Formula, Space group, Theory, min. optical phonon freq. at Γ (imag. as negative) [cm^-1]
yttrium indium aluminum nitride YInAl2N4, I-4, LDA, 163.8